Computed values

Within ensemble Monte Carlo (on r2SCAN's valleys corrected by HSE06), gallium nitride is found to have a fall of the electrons' velocity between the field of its maximum and twice that field of 36 %, a maximum drift velocity of electrons of 3.24 10⁷ cm/s, a field at which electrons reach 90% of their maximum velocity of 130 kV/cm, an electron mobility along the field by Monte Carlo of 2200 cm²/(V s), a field at the electrons' peak velocity of 190 kV/cm and a mean energy of electrons at 300 kV/cm of 1.472 eV.